At the r²SCAN level, AuMg2Pd in #225 shows a bulk modulus K of 100 GPa.
At the r²SCAN level, Cu2Ni3Se8 in #12 shows a principal component of the electric field gradient at the copper site of -3.54 ×10²¹ V/m², a copper electric field gradient (EFG) asymmetry parameter of 0.11, a size of the Cu NMR quadrupolar coupling C_Q of 18.8 MHz and a frequency of the uppermost Cu NQR line of 9.43 MHz.
According to r²SCAN, Cs2F6PbRb in #166 has an E_above_hull of 40 meV/atom, an atomization energy per atom of 3.71 eV/atom, a crystallographic density D_x of 4.57 g/cm³ and an E_form (SOC) of -2.660 eV/atom.
At the GGA-PBEsol level, CsMnO4Rb2 in #121 (under 0.5 GPa) shows a volume per atom of 20.7 Å3/atom.
At the r²SCAN level, CaNpP2 in #166 shows a principal component of the electric field gradient at the calcium site of -0.79 ×10²¹ V/m², a calcium electric field gradient (EFG) asymmetry parameter of 0.00, a size of the Ca NMR quadrupolar coupling C_Q of 0.783 MHz, a frequency of the uppermost Ca NQR line of 0.168 MHz, a principal component of the electric field gradient at the phosphorus site of -0.49 ×10²¹ V/m² and a phosphorus electric field gradient (EFG) asymmetry parameter of 0.00.
At the r²SCAN level, Al3Fe in #136 shows a temperature coefficient of the conduction band edge at 300 K (fixed lattice) of -0.15 meV/K, a fixed-lattice zero-point renormalisation of the conduction band edge of -44 meV and a CBM renormalization at 300 K without thermal expansion of -71 meV.
According to r2SCAN+U, YCr(BO3)2 in R-3 has a magnetization of 0.34 T.
At the TASK level, Sc4SeTe3 in #65 (+2.4% strain along the [100] axis, no transverse cell relaxation) shows an electronic density of states near the Fermi level (within about 0.2 eV) of 0.616 states/eV per atom.
At the r²SCAN level, AlCo6Ge in #123 shows a max. atomic moment of 1.99 μ_B, a magnetization of 1.187 T, an abs(P(E_F)) of 13 % and an energetic preference for ferromagnetism over the lowest-lying alternative ordering of 149 meV per magnetic atom.
According to r²SCAN, clinoenstatite (MgO3Si) in #14 has a hole eff. mass (c direction) of 3.5 mₑ, a m_h* (∥ b) of 9.0 mₑ and a hole effective mass perpendicular to the bc plane of 22 mₑ.
According to r²SCAN, Bi6O18RuTi3 in #1 has an abs(m_spin) on Ru (SOC) of 1.00 μ_B and a total spin magnetic moment with spin-orbit coupling of 1.99 μB per formula unit.
According to DD-r2SCANH, C6H10N2O4 in #72 (under 2 GPa) has a calculated E_gap of 3.49 eV.
At the r²SCAN level, an In_Sr center in SrTiO3 glass (averaged over sites, E_F = E_VBM, μ_In from tetragonal In, μ_Sr from fcc Sr) (remark: the same calculation in HSE06 failed its lab check; a learned potential made the glass) shows a defect formation energy (q = +1) of 1.89 eV, a defect formation energy (q = 0) of 4.91 eV and a defect formation energy (q = -1) of 7.23 eV.
At the r2SCAN+rVV10 level, AgMoSSb(10-10) surface in #186 shows a surface energy γ of 1.06 J/m².
According to r2SCAN+U, BiCrO4 in Cmmm has an E_f of -1.55 eV/atom.
At the r²SCAN level, anti-bixbyite N2Zn3(111) surface (top layer 3 Zn, then 6 Zn, 3 Zn and 6 N) shows an isotropic surface stress f (tensile positive) of 1.2 N/m.